DFT results

ZrTiSi (I4/mmm, tetragonal) by rev-vdW-DF2 → unit cell volume 210.0 Å³, number of formula units Z 4
Cs2OsO2F4 (C2/m, monoclinic) by HSE → unit cell volume 356.1 Å³, number of formula units Z 2, volume per atom 19.78 Å³
Li2B4O7 (I41cd, tetragonal) by revPBE+D3 → unit cell volume 917.3 Å³, number of formula units Z 8
CdZr4(PO4)6 (R-3) by r²SCAN → unit cell volume (hexagonal axes, 105 atoms) 1524 Å³
BaCuGe3 (I4mm, tetragonal) by AM05 → unit cell volume 204.9 Å³, number of formula units Z 2
ScTiVMoC4 (P3m1, trigonal) by r²SCAN → unit cell volume (8 atoms) 82.32 Å³
PdBi3 (P2/c, monoclinic) by r²SCAN → unit cell volume 443.2 Å³, number of atoms in the cell 16
La2Fe2Al2C (C2/m, monoclinic) by GGA-PBEsol → unit cell volume (14 atoms) 253.7 Å³, volume per atom 18.12 Å³
Rh2CoAgAl4 (R-3m, rhombohedral) by HSE → unit cell volume (hexagonal axes, Z = 3) 322.8 Å³
LiPH2 (Fddd, orthorhombic) by r²SCAN+rVV10 → unit cell volume 876.2 Å³, number of atoms in the cell 64
Ca3ReC3 (P63/m, hexagonal) by r²SCAN → unit cell volume (Z = 2) 267.0 Å³
BaCuAlSi2 (I-4m2, tetragonal) by vdW-DF3-opt1 → unit cell volume 195.3 Å³, number of atoms in the cell 10, volume per atom 19.53 Å³
Ir2Co4AlGa5 (I4/mmm, tetragonal) by optPBE-vdW → unit cell volume 307.3 Å³, number of formula units Z 2, volume per atom 12.80 Å³
Ba2ZnCd (Imm2, orthorhombic) by r²SCAN → unit cell volume 274.6 Å³, number of formula units Z 2
Ni2Sn3 (P-3m1, trigonal) by GGA-PBEsol → unit cell volume 92.62 Å³, number of formula units Z 1
V2Ru3Si (P-3m1, trigonal) by r²SCAN → unit cell volume (Z = 1) 77.88 Å³, volume per atom 12.98 Å³
Mn3Rh4PdAgIn3 (P21, monoclinic) by r²SCAN → unit cell volume (24 atoms) 379.4 Å³
Fe3CoPd3 (I4mm) by GGA-PBEsol → unit cell volume 179.0 Å³, number of atoms in the cell 14
CuAl4 (I4/m, tetragonal) by r²SCAN → unit cell volume 149.3 Å³, number of atoms in the cell 10, volume per atom 14.93 Å³
In2GeTe6 (C2/c, monoclinic) by r²SCAN+rVV10 → unit cell volume (Z = 4) 1355 Å³, volume per atom 37.64 Å³
GaTaSe4 (Cmmm, orthorhombic) by GGA-PBE → unit cell volume (Z = 2) 296.1 Å³
NiAu2Zn3 (P4/mmm) by SevenNet-0 (machine-learned potential) → unit cell volume 89.04 Å³, number of atoms in the cell 6, volume per atom 14.84 Å³
AgAl (P2/m) by PET-MAD-S 1.6 (machine-learned potential) → unit cell volume 98.62 Å³, number of atoms in the cell 6
full-Heusler MnCo2Sn by DFT-LDA → unit cell volume (Z = 4) 199.8 Å³